DFT results

Formula & Space group & Theory & Result \\
\hline
La5 Y1 & P6_3/mmc, no. 194 & r²SCAN & unit-cell volume (Z = 2) 437.9 Å³ \\
Ge1 Y1 Zn1 & P6_3/mmc, no. 194 & r²SCAN & unit-cell volume (12 atoms) 241.4 Å³ \\
Ca2 La1 Se3 & Immm, no. 71 & HSE06 & unit-cell volume (Z = 2) 321.8 Å³ \\
Mo1 Ta2 Zn1 & P4/mmm, no. 123 & r²SCAN & unit-cell volume (4 atoms) 65.25 Å³; volume per atom 16.31 Å³ \\